DFT results

r2SCAN meta-GGA run on V2C in P42/mnm, (111) surface finished: surface formation energy = 3.05 J m-2
DFT (PBEsol) run on CuBO₂ in I4̄2d, tetragonal (remark: without LO-TO splitting) finished: top zone-centre optical mode = 916 cm^-1
r²SCAN+rVV10 run on Rb₂Se₅ in P2₁2₁2₁, orthorhombic finished: conduction-band density-of-states effective mass = 1.8 mₑ, conduction-band effective DOS at room temperature = 6e+19 cm⁻³, energy of the next conduction band above the lowest one = 0.16 eV, hole effective mass = 3.6 mₑ, density-of-states mass m_d* for holes = 4.5 mₑ, N_V (300 K) = 2.4e+20 cm⁻³
r²SCAN+U+rVV10 run on CoMn₂O₆ in C2/m, monoclinic finished: average Co vibrational frequency ω_av = 342 cm^-1, average Mn vibrational frequency ω_av = 336 cm^-1, average O vibrational frequency ω_av = 502 cm^-1